r²SCAN gives In$_{3}$GaO$_{6}$ (space group #148) a pressure dependence ∂ν$_{i}$/∂P of the highest-frequency vibration of 5.4 cm-1/GPa, a Grüneisen constant of the highest-frequency vibration of 1.41, a lowest mode gamma of vibrations at 50 cm-1 or higher of 0.3 and an elastic bulk modulus of 177 GPa.